| Formula | Symmetry | Functional | Frequency of the highest polar LO mode [cm⁻¹] |
|---|---|---|---|
| Rb2Sr2(CO3)3 | I213 | DFT (r2SCAN) | 1513 |